orthorhombic dineodymium trisulfide was studied in r²SCAN, where its phonon cutoff frequency equals 328 cm^-1, its centroid of the phonon DOS equals 180 cm^-1, its Debye temperature from the first moment of the phonon density of states equals 345 K, its maximum phonon gap width Δω_max equals 0 cm^-1, its zero-point energy equals 33.4 meV/atom and its heat capacity per unit mass at constant volume and 298 K equals 0.302 J/(g K). Experimentally, it has a Debye temperature of 387 K (α, calorimetric, Debye fit to data above 150 K).
Within r2SCAN+rVV10, monoclinic NbS2Cl2 (C2/m) is found to have a phonon cutoff frequency of 601 cm^-1, a centroid of the phonon DOS of 244 cm^-1, a Debye temperature from the first moment of the phonon density of states of 468 K, a maximum phonon gap width Δω_max of 215 cm^-1, a zero-point energy of 45.4 meV/atom and a heat capacity per unit mass at constant volume and 298 K of 0.479 J/(g K).
Within r²SCAN, orthorhombic NiTaB2 (Pnma) is found to have a phonon cutoff frequency of 776 cm^-1, a centroid of the phonon DOS of 400 cm^-1, a Debye temperature from the first moment of the phonon density of states of 767 K, a maximum phonon gap width Δω_max of 115 cm^-1, a zero-point energy of 74.4 meV/atom and a heat capacity per unit mass at constant volume and 298 K of 0.275 J/(g K).
Ta2AlC MAX phase (P63/mmc) was studied in r²SCAN, where its phonon cutoff frequency equals 689 cm^-1, its centroid of the phonon DOS equals 306 cm^-1, its Debye temperature from the first moment of the phonon density of states equals 588 K, its maximum phonon gap width Δω_max equals 263 cm^-1, its zero-point energy equals 57.0 meV/atom and its heat capacity per unit mass at constant volume and 298 K equals 0.201 J/(g K). Experimentally, it has a Debye temperature of 326 K (211 MAX phase, calorimetric).
Li4Al3Ge3O12Br (P-43n) was studied in r²SCAN, where its phonon cutoff frequency equals 916 cm^-1, its centroid of the phonon DOS equals 426 cm^-1, its Debye temperature from the first moment of the phonon density of states equals 817 K, its maximum phonon gap width Δω_max equals 62 cm^-1, its zero-point energy equals 79.2 meV/atom and its heat capacity per unit mass at constant volume and 298 K equals 0.670 J/(g K).
Within r²SCAN, rhombohedral Cs2TiI6O18 (R-3) is found to have a phonon cutoff frequency of 863 cm^-1, a centroid of the phonon DOS of 323 cm^-1, a Debye temperature from the first moment of the phonon density of states of 620 K, a maximum phonon gap width Δω_max of 152 cm^-1, a zero-point energy of 60.1 meV/atom and a heat capacity per unit mass at constant volume and 298 K of 0.388 J/(g K).
orthorhombic Sn2ZnNa2S6 (Fdd2) was studied in r2SCAN+rVV10, where its phonon cutoff frequency equals 396 cm^-1, its highest LO phonon frequency at Γ equals 396 cm^-1, its centroid of the phonon DOS equals 191 cm^-1, its Debye temperature from the first moment of the phonon density of states equals 367 K, its maximum phonon gap width Δω_max equals 46 cm^-1 and its zero-point energy equals 35.6 meV/atom.
orthorhombic BaB5O7F3 (Cmc21) was studied in r²SCAN, where its phonon cutoff frequency equals 1499 cm^-1, its highest LO phonon frequency at Γ equals 1478 cm^-1, its centroid of the phonon DOS equals 607 cm^-1, its Debye temperature from the first moment of the phonon density of states equals 1165 K, its maximum phonon gap width Δω_max equals 75 cm^-1 and its zero-point energy equals 112.9 meV/atom.
Within r²SCAN, wurtz-stannite CdAg2GeS4 is found to have a phonon cutoff frequency of 403 cm^-1, a highest LO phonon frequency at Γ of 402 cm^-1, a centroid of the phonon DOS of 180 cm^-1, a Debye temperature from the first moment of the phonon density of states of 346 K, a maximum phonon gap width Δω_max of 69 cm^-1 and a zero-point energy of 33.5 meV/atom.
Within r2SCAN+U, Ni2SiO4 (Pnma) is found to have a phonon cutoff frequency of 1038 cm^-1, a highest LO phonon frequency at Γ of 1037 cm^-1, a centroid of the phonon DOS of 436 cm^-1, a Debye temperature from the first moment of the phonon density of states of 836 K, a maximum phonon gap width Δω_max of 209 cm^-1 and a zero-point energy of 81.1 meV/atom. Measurements on it find a Debye temperature of 622.2 K (olivine, 298 K, from elastic constants, from Hill average of measured single-crystal elastic constants, Brillouin scattering).
orthorhombic RhCrZnO4 (Imma) was studied in r2SCAN+U, where its phonon cutoff frequency equals 677 cm^-1, its highest LO phonon frequency at Γ equals 655 cm^-1, its centroid of the phonon DOS equals 394 cm^-1, its Debye temperature from the first moment of the phonon density of states equals 756 K, its maximum phonon gap width Δω_max equals 22 cm^-1 and its zero-point energy equals 73.3 meV/atom.
Within r2SCAN+rVV10, monoclinic ZnSrSb (C2/m) is found to have a phonon cutoff frequency of 192 cm^-1, a centroid of the phonon DOS of 112 cm^-1, a Debye temperature from the first moment of the phonon density of states of 216 K, a maximum phonon gap width Δω_max of 7 cm^-1, a zero-point energy of 20.9 meV/atom and a heat capacity per unit mass at constant volume and 298 K of 0.265 J/(g K).